When Y<sub>3</sub>ZrCu<sub>4</sub> (space group P4/mmm) is calculated with r2SCAN meta-GGA, the field gradient Vzz (Zr) is 7.43 ×10²¹ V/m², the field gradient's asymmetry (Zr) is 0.00, the quadrupole coupling size (Zr) is 31.6 MHz and the highest NQR line (Zr) is 9.49 MHz. When CaCr<sub>2</sub>(P<sub>2</sub>O<sub>7</sub>)<sub>2</sub> (space group P1) is calculated with r2SCAN+U, the field gradient Vzz (Ca) is 2.83 ×10²¹ V/m², the field gradient's asymmetry (Ca) is 0.98, the quadrupole coupling size (Ca) is 2.79 MHz and the highest NQR line (Ca) is 0.537 MHz. We ran r2SCAN meta-GGA on Y<sub>4</sub>GaSe<sub>3</sub> (space group Cmmm) and found that its field gradient Vzz (Ga) is 3.38 ×10²¹ V/m², its field gradient's asymmetry (Ga) is 0.11, its quadrupole coupling size (Ga) is 14.0 MHz and its highest NQR line (Ga) is 7.01 MHz. We ran r2SCAN+U+rVV10 on FeI<sub>2</sub>F<sub>2</sub> (space group Cmmm) and found that its field gradient Vzz (F) is 6.36 ×10²¹ V/m² and its field gradient's asymmetry (F) is 0.01. When RbBi<sub>3</sub>S<sub>5</sub> (space group Pnma) is calculated with r2SCAN+rVV10, the field gradient Vzz (Rb) is -5.51 ×10²¹ V/m², the field gradient's asymmetry (Rb) is 0.43, the quadrupole coupling size (Rb) is 17.8 MHz and the highest NQR line (Rb) is 9.15 MHz. We ran r2SCAN+U on LiCrV<sub>2</sub>O<sub>7</sub> (space group C2) and found that its field gradient Vzz (Li) is 0.168 ×10²¹ V/m², its field gradient's asymmetry (Li) is 0.69, its quadrupole coupling size (Li) is 0.163 MHz, its highest NQR line (Li) is 0.088 MHz, its field gradient Vzz (Cr) is 1.42 ×10²¹ V/m² and its field gradient's asymmetry (Cr) is 0.22. We ran r2SCAN+rVV10 on C<sub>10</sub>H<sub>8</sub>AgClN<sub>2</sub> (space group C2/c) and found that its field gradient Vzz (Cl) is -5.13 ×10²¹ V/m², its field gradient's asymmetry (Cl) is 0.49, its quadrupole coupling size (Cl) is 10.1 MHz and its highest NQR line (Cl) is 5.27 MHz. When Ba2PdZn5 (space group Cmcm) is calculated with r2SCAN meta-GGA, the field gradient Vzz (Pd) is 8.60 ×10²¹ V/m², the field gradient's asymmetry (Pd) is 0.07, the quadrupole coupling size (Pd) is 137 MHz and the highest NQR line (Pd) is 41.1 MHz. We ran r2SCAN+rVV10 on Fr2CaI2Cl2 (space group I4/mmm) and found that its field gradient Vzz (Fr) is 3.50 ×10²¹ V/m², its field gradient's asymmetry (Fr) is 0.00, its field gradient Vzz (Ca) is 0.49 ×10²¹ V/m², its field gradient's asymmetry (Ca) is 0.00, its quadrupole coupling size (Ca) is 0.484 MHz and its highest NQR line (Ca) is 0.104 MHz. When Sc4AlC2S (space group P-6m2) is calculated with r2SCAN meta-GGA, the field gradient Vzz (S) is 2.67 ×10²¹ V/m², the field gradient's asymmetry (S) is 0.00, the quadrupole coupling size (S) is 4.48 MHz and the highest NQR line (S) is 2.24 MHz. When Ca<sub>2</sub>ZnSn (space group Amm2) is calculated with r2SCAN meta-GGA, the field gradient Vzz (Zn) is 4.92 ×10²¹ V/m², the field gradient's asymmetry (Zn) is 0.48, the quadrupole coupling size (Zn) is 14.5 MHz, the highest NQR line (Zn) is 4.17 MHz, the field gradient Vzz (Sn) is 7.97 ×10²¹ V/m² and the field gradient's asymmetry (Sn) is 0.68. When ScRuGa (space group P-62m) is calculated with r2SCAN meta-GGA, the field gradient Vzz (Sc) is 1.66 ×10²¹ V/m², the field gradient's asymmetry (Sc) is 0.10, the quadrupole coupling size (Sc) is 8.86 MHz, the highest NQR line (Sc) is 1.90 MHz, the field gradient Vzz (Ga) is 6.89 ×10²¹ V/m² and the field gradient's asymmetry (Ga) is 0.46. When LaMg<sub>3</sub>In<sub>2</sub> (space group C2/m) is calculated with r2SCAN meta-GGA, the field gradient Vzz (La) is 6.48 ×10²¹ V/m², the field gradient's asymmetry (La) is 0.02, the quadrupole coupling size (La) is 32.3 MHz and the highest NQR line (La) is 6.91 MHz. When Pd2Cu5Si (space group Pbam) is calculated with r2SCAN meta-GGA, the field gradient Vzz (Pd) is 5.12 ×10²¹ V/m², the field gradient's asymmetry (Pd) is 0.97, the quadrupole coupling size (Pd) is 81.6 MHz, the highest NQR line (Pd) is 21.7 MHz, the field gradient Vzz (Si) is 2.69 ×10²¹ V/m² and the field gradient's asymmetry (Si) is 0.69. We ran r2SCAN+U+rVV10 on Rb<sub>2</sub>MnInBr<sub>6</sub> (space group Fm-3m) and found that its field gradient Vzz (Rb) is 0.45 ×10²¹ V/m², its field gradient's asymmetry (Rb) is 0.00, its quadrupole coupling size (Rb) is 1.45 MHz, its highest NQR line (Rb) is 0.723 MHz, its field gradient Vzz (In) is -0.79 ×10²¹ V/m² and its field gradient's asymmetry (In) is 0.00. We ran r2SCAN+U on MnFeTi(PO<sub>4</sub>)<sub>3</sub> (space group R3c) and found that its field gradient Vzz (Mn) is -3.73 ×10²¹ V/m², its field gradient's asymmetry (Mn) is 0.00, its quadrupole coupling size (Mn) is 29.8 MHz, its highest NQR line (Mn) is 8.93 MHz, its field gradient Vzz (Fe) is 1.60 ×10²¹ V/m² and its field gradient's asymmetry (Fe) is 0.00. We ran r2SCAN meta-GGA on PbMgCdF<sub>6</sub> (space group P-31c) and found that its field gradient Vzz (Cd) is 5.65 ×10²¹ V/m², its field gradient's asymmetry (Cd) is 0.00, its field gradient Vzz (F) is -4.95 ×10²¹ V/m² and its field gradient's asymmetry (F) is 0.46. When Mg<sub>7</sub>Au<sub>2</sub>In (space group I4/mmm) is calculated with r2SCAN meta-GGA, the field gradient Vzz (In) is -2.23 ×10²¹ V/m², the field gradient's asymmetry (In) is 0.00, the quadrupole coupling size (In) is 41.7 MHz and the highest NQR line (In) is 6.94 MHz. We ran r2SCAN+U on Sr<sub>3</sub>TiVO<sub>7</sub> (space group I4mm) and found that its field gradient Vzz (Ti) is -0.40 ×10²¹ V/m², its field gradient's asymmetry (Ti) is 0.00, its quadrupole coupling size (Ti) is 2.38 MHz, its highest NQR line (Ti) is 0.509 MHz, its field gradient Vzz (V) is 6.15 ×10²¹ V/m² and its field gradient's asymmetry (V) is 0.00. When Zr4NbFe5 (space group P4/mmm) is calculated with r2SCAN meta-GGA, the field gradient Vzz (Nb) is -2.44 ×10²¹ V/m², the field gradient's asymmetry (Nb) is 0.48, the quadrupole coupling size (Nb) is 18.9 MHz and the highest NQR line (Nb) is 3.08 MHz. We ran r2SCAN+rVV10 on KDySiSe4 (space group P21) and found that its field gradient Vzz (K) is 0.87 ×10²¹ V/m², its field gradient's asymmetry (K) is 0.37, its quadrupole coupling size (K) is 1.27 MHz, its highest NQR line (K) is 0.648 MHz, its field gradient Vzz (Si) is -0.82 ×10²¹ V/m² and its field gradient's asymmetry (Si) is 0.70. When ScIr<sub>4</sub>B<sub>4</sub> (space group P4<sub>2</sub>/nmc) is calculated with r2SCAN meta-GGA, the field gradient Vzz (Sc) is -4.35 ×10²¹ V/m², the field gradient's asymmetry (Sc) is 0.00, the quadrupole coupling size (Sc) is 23.1 MHz, the highest NQR line (Sc) is 4.95 MHz and the field gradient Vzz (B) is 0.56 ×10²¹ V/m². When ScZr<sub>5</sub>N<sub>4</sub> (space group C2/m) is calculated with r2SCAN meta-GGA, the field gradient Vzz (Sc) is -2.57 ×10²¹ V/m², the field gradient's asymmetry (Sc) is 0.08, the quadrupole coupling size (Sc) is 13.7 MHz and the highest NQR line (Sc) is 2.92 MHz. When Tl<sub>3</sub>Pb<sub>2</sub>SbS<sub>6</sub> (space group C2/m) is calculated with r2SCAN+rVV10, the field gradient Vzz (Pb) is 6.63 ×10²¹ V/m², the field gradient's asymmetry (Pb) is 0.40, the field gradient Vzz (Sb) is 5.83 ×10²¹ V/m², the field gradient's asymmetry (Sb) is 0.19, the quadrupole coupling size (Sb) is 76.5 MHz and the highest NQR line (Sb) is 22.8 MHz. We ran r2SCAN meta-GGA on AgMnZrS<sub>4</sub> (space group Imma) and found that its field gradient Vzz (Ag) is 2.85 ×10²¹ V/m², its field gradient's asymmetry (Ag) is 0.79, its field gradient Vzz (Mn) is -1.26 ×10²¹ V/m², its field gradient's asymmetry (Mn) is 0.09, its quadrupole coupling size (Mn) is 10.0 MHz and its highest NQR line (Mn) is 3.00 MHz. We ran r2SCAN+rVV10 on Cs2CeCu2Se4 (space group C2/m) and found that its field gradient Vzz (Cs) is -8.93 ×10²¹ V/m², its field gradient's asymmetry (Cs) is 0.02, its quadrupole coupling size (Cs) is 0.741 MHz, its highest NQR line (Cs) is 0.159 MHz, its field gradient Vzz (Cu) is -1.29 ×10²¹ V/m² and its field gradient's asymmetry (Cu) is 0.58. When CsPb<sub>2</sub>ScBr<sub>8</sub> (space group P-1) is calculated with r2SCAN+rVV10, the field gradient Vzz (Cs) is -3.86 ×10²¹ V/m², the field gradient's asymmetry (Cs) is 0.77, the quadrupole coupling size (Cs) is 0.320 MHz, the highest NQR line (Cs) is 0.064 MHz, the field gradient Vzz (Pb) is -10.6 ×10²¹ V/m² and the field gradient's asymmetry (Pb) is 0.60. When NbCo5 (space group F-43m) is calculated with r2SCAN meta-GGA, the field gradient Vzz (Nb) is 0.00 ×10²¹ V/m². When Th<sub>3</sub>Ni<sub>3</sub>Sn<sub>4</sub> (space group I-43d) is calculated with r2SCAN meta-GGA, the field gradient Vzz (Th) is 13.3 ×10²¹ V/m², the field gradient's asymmetry (Th) is 0.00, the quadrupole coupling size (Th) is 1002 MHz, the highest NQR line (Th) is 301 MHz, the field gradient Vzz (Ni) is -0.30 ×10²¹ V/m² and the field gradient's asymmetry (Ni) is 0.00. We ran r2SCAN meta-GGA on Na<sub>3</sub>ZnH<sub>5</sub> (space group I4/mcm) and found that its field gradient Vzz (Zn) is -1.35 ×10²¹ V/m², its field gradient's asymmetry (Zn) is 0.00, its quadrupole coupling size (Zn) is 3.98 MHz and its highest NQR line (Zn) is 1.20 MHz. We ran r2SCAN meta-GGA on PbMg(CO3)2 (space group R-3) and found that its field gradient Vzz (C) is 3.02 ×10²¹ V/m², its field gradient's asymmetry (C) is 0.00, its field gradient Vzz (O) is 12.0 ×10²¹ V/m², its field gradient's asymmetry (O) is 0.94, its quadrupole coupling size (O) is 7.45 MHz and its highest NQR line (O) is 1.99 MHz. When LaCu2 (space group I41/amd) is calculated with r2SCAN meta-GGA, the field gradient Vzz (La) is -3.16 ×10²¹ V/m², the field gradient's asymmetry (La) is 0.00, the quadrupole coupling size (La) is 15.7 MHz, the highest NQR line (La) is 3.37 MHz, the field gradient Vzz (Cu) is 5.36 ×10²¹ V/m² and the field gradient's asymmetry (Cu) is 0.83.